amorphous Se0.62Ge0.28Si0.1 / r2SCAN with HSE06's shift (remark: a learned potential made the glass) / n at 1550 nm 2.570
amorphous Te0.69As0.31 / r2SCAN with HSE06's shift (remark: a learned potential made the glass) / n at 1550 nm 4.605
amorphous Te0.36Se0.33Ge0.31 / r2SCAN with HSE06's shift (remark: a learned potential made the glass) / n at 1550 nm 3.519
amorphous Ge0.45Te0.3Sb0.25 / r2SCAN with HSE06's shift (remark: a learned potential made the glass) / n at 1550 nm 5.225
amorphous Te0.46Se0.32Ge0.22 / r2SCAN with HSE06's shift (remark: a learned potential made the glass) / n at 1550 nm 3.573
amorphous Sb0.32As0.27Te0.27S0.14 / r2SCAN with HSE06's shift (remark: a learned potential made the glass) / n at 1550 nm 4.654
amorphous S0.43Te0.43As0.07Ge0.07 / r2SCAN with HSE06's shift (remark: a learned potential made the glass) / n at 1550 nm 3.400
amorphous Te0.49Ge0.37Ga0.14 / r2SCAN with HSE06's shift (remark: a learned potential made the glass) / n at 1550 nm 4.205